Compound	Space group	Method	Result
monoclinic Ag9Ge2O8I	C2/m, No. 12	r2SCAN	crystal density 6.86 g/cm3; energy relative to the most stable decomposition products 11 meV/atom; atomization energy per atom 3.54 eV per atom; density of states at the Fermi level 0.04 per eV per atom
tetragonal LuOI	P4/nmm, No. 129	r2SCAN	crystal density 7.40 g/cm3; energy relative to the most stable decomposition products 7 meV/atom